Simulation summary

formula; functional; remark; result
monolayer WSSe (S side down) on Ru(10-10); r2SCAN+rVV10; -; "unrelaxed work of separation 1.48 J/m²; spacing 2.15 Å; work function of the contact 4.84 eV; change of vacuum level on adding the sheet -0.860 eV"
monolayer GeS on Pd(111); r2SCAN+rVV10; -; "unrelaxed work of separation 1.933 J/m²; spacing 2.026 Å; work function of the contact 5.333 eV; change of vacuum level on adding the sheet -1.005 eV"
1L MoSi2N4/Ni (100); r2SCAN+rVV10; -; "unrelaxed work of separation 0.847 J/m²; spacing 2.12 Å; work function of the contact 5.067 eV; change of vacuum level on adding the sheet -1.593 eV"
monolayer WS2 on W(100); r2SCAN+rVV10; -; "unrelaxed work of separation 1.929 J/m²; spacing 2.302 Å; work function of the contact 4.205 eV; change of vacuum level on adding the sheet 0.334 eV"
monolayer ZrS3 on VTe2; r2SCAN+rVV10; -; "unrelaxed work of separation 0.281 J/m²; spacing 3.55 Å; work function of the contact 4.85 eV; change of vacuum level on adding the sheet 0.0830 eV"
1L ZrSe3/HfN (100); r2SCAN+rVV10; the sheet didn't stay whole; "unrelaxed work of separation 2.53 J/m²; spacing 2.74 Å; work function of the contact 2.33 eV; change of vacuum level on adding the sheet 2.87 eV"
monolayer MoSi2N4 on Os(10-10); r2SCAN+rVV10; -; "unrelaxed work of separation 0.526 J/m²; spacing 2.98 Å; work function of the contact 5.17 eV; change of vacuum level on adding the sheet -1.15 eV"
1L BiOI/TaN (110); r2SCAN+rVV10; the sheet didn't stay whole; "unrelaxed work of separation 1.154 J/m²; spacing 2.653 Å"
1L phosphorene/Cr (100); r2SCAN+rVV10; the sheet didn't stay whole; "unrelaxed work of separation 6.768 J/m²; spacing 1.575 Å; work function of the contact 4.145 eV; change of vacuum level on adding the sheet 0.581 eV"
1L SnSe/Cu (100); r2SCAN+rVV10; -; "unrelaxed work of separation 1.195 J/m²; spacing 2.397 Å; work function of the contact 4.632 eV; change of vacuum level on adding the sheet -0.546 eV"
1L antimonene/Co (0001); r2SCAN+rVV10; -; "unrelaxed work of separation 1.46 J/m²; spacing 2.38 Å; work function of the contact 5.07 eV; change of vacuum level on adding the sheet -0.764 eV"
1L GaTe/Sc (10-10); r2SCAN+rVV10; the sheet didn't stay whole; "unrelaxed work of separation 4.56 J/m²; spacing 1.11 Å; work function of the contact 3.66 eV; change of vacuum level on adding the sheet 1.04 eV"
1L HfSe2/Ti (10-11); r2SCAN+rVV10; the sheet didn't stay whole; "unrelaxed work of separation 2.88 J/m²; spacing 1.88 Å; work function of the contact 4.24 eV; change of vacuum level on adding the sheet 0.574 eV"
1L SnS/RuO2 (110); r2SCAN+rVV10; the sheet didn't stay whole; "unrelaxed work of separation 1.73 J/m²; spacing 1.60 Å; work function of the contact 5.48 eV; change of vacuum level on adding the sheet -1.20 eV"
1L ZrS2/NiAl (110); r2SCAN+rVV10; -; "unrelaxed work of separation 0.897 J/m²; spacing 2.24 Å; work function of the contact 4.90 eV; change of vacuum level on adding the sheet 0.273 eV"
monolayer WS2 on Pt(111); r2SCAN+rVV10; -; "unrelaxed work of separation 0.923 J/m²; spacing 2.47 Å; work function of the contact 5.85 eV; change of vacuum level on adding the sheet -0.961 eV"